DFT results

crystal  theory  work of separation (WoS) [J/m^2]  d_min (film–substrate) [Å]  interfacial dipole energy [eV]
R3m InSe(0001) on P-3m1 Nd2O2Se(0001)  r2SCAN+rVV10  0.44  3.35  -0.23